Simulation summary

HgZnS2 (Cm) by HSE06 → cell volume 364.4 Å³, number of atoms in the cell 16
GdOCl (gadolinium oxychloride) (P4/nmm, tetragonal) by PBE → unit cell volume (Z = 2) 106.8 Å³
FeIn2Si (P63/mmc, hexagonal) by HSE06 (remark: doubtful: it relaxed to a cell whose proportions differ from the given one's by over 8%) → cell volume (8 atoms) 163.4 Å³
LaCuSi (P63/mmc) by PBEsol → unit-cell volume (6 atoms) 124.3 Å³
InBPSb (P3m1, trigonal) by PBEsol+D3(BJ) → cell volume (4 atoms) 82.91 Å³
CrVN2 (Pmm2) by r²SCAN+rVV10 → cell volume V 35.36 Å³, number of atoms in the cell 4, volume per atom 8.840 Å³
SiS2 (silicon disulfide) (P3221, trigonal) by PET-OMAD-S (machine-learned potential) → cell volume (9 atoms) 188.8 Å³
CsLiSnBr2Cl4 (C2) by PBEsol → unit cell volume (18 atoms) 592.9 Å³
Na3Ca3AsSb2 (P-62m, hexagonal) by MS1 → volume of the unit cell (Z = 1) 251.6 Å³
RhCu3Al4 (Im-3m) by r2SCAN → cell volume 208.0 Å³, number of formula units Z 2
telluronevskite (Bi3TeSe2) (P-3m1, trigonal) by HSE06 → conventional cell volume (12 atoms) 391.9 Å³
BaMg2S3 (Immm, orthorhombic) by PBEsol → cell volume V 270.1 Å³, number of formula units Z 2
BaAg2S2 (P-3m1, trigonal) by PBE → volume of the conventional unit cell (Z = 1) 124.6 Å³
TaMoSiC3 (P3m1, trigonal) by PET-OMat-S (machine-learned potential) → cell volume (Z = 1) 75.33 Å³, volume per atom 12.55 Å³
SrPtGe (P-6m2, hexagonal) by r2SCAN → cell volume V (Z = 1) 72.36 Å³
ZnGeSe2 (R-3m) by PET-MAD-S 1.6 (machine-learned potential) → unit cell volume (hexagonal axes) 246.4 Å³, number of atoms in the cell 12